crystal; symmetry; case; theory; trap level Et − Ev (-1/+1) [eV]; trap depth Ec − Et (-1/+1) [eV]
Sr2O(CN2); #166; interstitial H atom; DD-RSH-CAM; 4.05; 2.34